Simulation summary

Formula  Space group  Functional  Remark  Magnetic moment per formula unit [μB]
CaYbNi4  F-43m  DFT (r2SCAN)  -  1.04
Al5Ti9N5  No. 156  r²SCAN+rVV10  -  0.00
Cs6OSe2  No. 164  HSE06+D3  -  0.00
Fe4Mn2Cs3As6  No. 69  DFT (r2SCAN)  -  0.00
LaRb5O4  No. 59  DFT (r2SCAN)  -  0.00
AlCuNd  No. 189  DFT (r2SCAN)  4f moments left out  0.00
Rh3SrLi2  No. 191  DFT (r2SCAN)  -  0.00
Zn2Ge3O8  P4332  r²SCANh  -  0.00
Ca4Si3B18  No. 119  DFT (r2SCAN)  -  0.00
LiICl4  No. 85  r²SCAN+D4  -  0.00
NiIr4  I4/mmm  DFT (r2SCAN)  -  0.00
CrLa2O2I4  No. 2  r²SCAN+U  -  0.00
Sn2Mn  No. 140  r²SCAN+rVV10  in its own antiferromagnetic order  0.00
RhLa2Ge3  No. 187  DFT (r2SCAN)  -  0.00
Sr4Ca4Mn7TiO24  Cm  r²SCAN+U  -  3.00
Th8FeS17  No. 12  DFT (r2SCAN)  -  0.00
Ta7Ru6B8  P6/m  DFT (r2SCAN)  -  0.00
Ga2Ni4V3  No. 164  DFT (r2SCAN)  -  0.00
Ag3LaCa4  No. 140  DFT (r2SCAN)  -  0.00
MnCoZrSi2  I-4m2  DFT (r2SCAN)  -  4.48
Bi2CuDy  No. 129  DFT (r2SCAN)  4f moments left out  0.00
BiAuNa2  No. 63  r²SCAN+rVV10  -  0.00
FeCu2O4  No. 227  DFT (r2SCAN)  -  2.00
Sc3LaTe6  No. 11  hybrid DFT (HSE06)  -  0.00